First-principles data

PBEsol gives Zr5Ru3 (space group P4/mmm) (-2.25% uniaxial strain along [110], other dimensions held) (remark: without LO-TO splitting) a top zone-centre optical mode of 252 cm^-1. r²SCAN+rVV10 with HSE06 band edges gives Mo on S's site in 3R-MoS2 (space group R3m) (site 3a at 0 0 0.25, in the growth that favours it most) a defect formation energy E^f for a mid-gap Fermi level of 3.22 eV. N12 gives ordered HgS0.75Se0.25 (space group P-4m2) an elastic stiffness c44 of 24.42 GPa, a ν_VRH of 0.360, a longitudinal sound speed in the polycrystalline material of 3.135 km s⁻¹, a speed of sound (shear waves, polycrystal) of 1.465 km s⁻¹ and a Debye temperature derived from elastic moduli of 164.3 K. r2SCAN predicts that Y2PdGe3 (space group Fmmm) has a mean Bader charge on yttrium atoms of 1.72 e, a mean Bader charge on palladium atoms of -1.13 e and a mean Bader charge on germanium atoms of -0.77 e.